crystal	space group	method	remark	result
Cu₂HgSiSe₃S	Cm, monoclinic	DFT (r2SCAN)	signs depend on the cell's orientation	piezo coefficient d31 1.5 pC/N; piezo coefficient d32 1.1 pC/N; piezo coefficient d33 -1.0 pC/N; piezo coefficient d35 -0.6 pC/N
Cu₄ZrTe₄	I-42m, tetragonal	r2SCAN+rVV10 and r2SCAN	signs depend on the cell's orientation	piezo coefficient d14 0.4 pC/N; piezo coefficient d36 -0.5 pC/N
Ga3AsS3	Cm	DFT (r2SCAN)	signs depend on the cell's orientation	piezo coefficient d31 0.3 pC/N; piezo coefficient d32 1.6 pC/N; piezo coefficient d33 -1.2 pC/N; piezo coefficient d35 -1.8 pC/N
aeschynite-type YCrWO₆	-	r2SCAN+U and HSE06	signs depend on the cell's orientation	piezo coefficient d15 -4.8 pC/N; piezo coefficient d24 2.0 pC/N; piezo coefficient d31 -1.5 pC/N; piezo coefficient d32 1.1 pC/N; piezo coefficient d33 0.1 pC/N
Sr₂MgZrS₅	Cmc2₁, orthorhombic	DFT (r2SCAN)	signs depend on the cell's orientation	piezo coefficient d15 17.8 pC/N; piezo coefficient d24 6.1 pC/N; piezo coefficient d31 -2.4 pC/N; piezo coefficient d32 -0.1 pC/N; piezo coefficient d33 20.2 pC/N
K₂FeP₂O₇	P-42₁m, tetragonal	r2SCAN+U and HSE06	signs depend on the cell's orientation	piezo coefficient d14 -1.4 pC/N; piezo coefficient d36 -4.4 pC/N
GeV₄S₈	F-43m, cubic	r2SCAN+U and PBEsol+U	signs depend on the cell's orientation	piezo coefficient d34 0.9 pC/N; piezo coefficient d36 -3.2 pC/N
CuFeV₄O₁₂	C2, monoclinic	r2SCAN+U and HSE06	signs depend on the cell's orientation	piezo coefficient d34 -4.0 pC/N; piezo coefficient d36 -0.8 pC/N
TlNbOBr4	C2	r2SCAN+rVV10 and r2SCAN	signs depend on the cell's orientation	piezo coefficient d14 -2.2 pC/N; piezo coefficient d16 2.8 pC/N; piezo coefficient d21 -5.1 pC/N; piezo coefficient d22 21.8 pC/N; piezo coefficient d23 -5.4 pC/N; piezo coefficient d25 -0.7 pC/N
YAgCr2O8	I-4	DFT (r2SCAN)	signs depend on the cell's orientation	piezo coefficient d14 -0.1 pC/N; piezo coefficient d15 0.7 pC/N; piezo coefficient d31 0.1 pC/N; piezo coefficient d36 3.2 pC/N
ordered Ge₀.₅Si₀.₅O₂	P3₁21, trigonal	DFT (r2SCAN)	signs depend on the cell's orientation	piezo coefficient d11 4.0 pC/N; piezo coefficient d14 1.4 pC/N
Mg2CdZn2Se5	Imm2	r2SCAN+rVV10 and r2SCAN	signs depend on the cell's orientation	piezo coefficient d15 -6.5 pC/N; piezo coefficient d24 6.5 pC/N; piezo coefficient d31 -2.4 pC/N; piezo coefficient d32 2.6 pC/N; piezo coefficient d33 -0.2 pC/N
SbAsP2	Cm	r2SCAN+rVV10 and r2SCAN	signs depend on the cell's orientation	piezo coefficient d31 9.9 pC/N; piezo coefficient d32 5.8 pC/N; piezo coefficient d33 -29.8 pC/N; piezo coefficient d35 30.9 pC/N
ordered Mg₀.₅Zn₀.₅Se₀.₅S₀.₅	P3m1, trigonal	DFT (r2SCAN)	signs depend on the cell's orientation	piezo coefficient d15 -8.7 pC/N; piezo coefficient d22 5.0 pC/N; piezo coefficient d31 -1.7 pC/N; piezo coefficient d33 3.4 pC/N
BiScO3	R3m	DFT (r2SCAN)	signs depend on the cell's orientation	piezo coefficient d15 61.9 pC/N; piezo coefficient d22 -8.7 pC/N; piezo coefficient d31 3.5 pC/N; piezo coefficient d33 6.3 pC/N
ordered Mg₀.₅Cd₀.₅Te	P-4m2, tetragonal	r2SCAN+rVV10 and r2SCAN	signs depend on the cell's orientation	piezo coefficient d15 -6.2 pC/N; piezo coefficient d31 -3.6 pC/N
ordered In₀.₂₅Al₀.₇₅N	Cm, monoclinic	DFT (r2SCAN)	signs depend on the cell's orientation	piezo coefficient d31 3.0 pC/N; piezo coefficient d32 -2.0 pC/N; piezo coefficient d33 -0.7 pC/N; piezo coefficient d35 -0.5 pC/N
KTbP₄O₁₂	P2₁, monoclinic	DFT (r2SCAN)	signs depend on the cell's orientation	piezo coefficient d34 -3.2 pC/N; piezo coefficient d36 -1.7 pC/N
Sr₃HfV₂O₉	C2, monoclinic	r2SCAN+U and HSE06	signs depend on the cell's orientation	piezo coefficient d34 11.1 pC/N; piezo coefficient d36 5.9 pC/N
MgGa2SiN4	I-42m	DFT (r2SCAN)	signs depend on the cell's orientation	piezo coefficient d14 -2.7 pC/N; piezo coefficient d36 -5.0 pC/N
BaSrMgAsP	Cmc2₁, orthorhombic	r2SCAN+rVV10 and r2SCAN	signs depend on the cell's orientation	piezo coefficient d15 0.7 pC/N; piezo coefficient d24 13.2 pC/N; piezo coefficient d31 -1.0 pC/N; piezo coefficient d32 11.4 pC/N; piezo coefficient d33 -13.4 pC/N
ordered CuIn₀.₅Al₀.₅SeS	C2, monoclinic	DFT (r2SCAN)	signs depend on the cell's orientation	piezo coefficient d14 0.1 pC/N; piezo coefficient d16 -3.3 pC/N; piezo coefficient d21 -2.4 pC/N; piezo coefficient d22 0.1 pC/N; piezo coefficient d23 2.3 pC/N; piezo coefficient d25 0.5 pC/N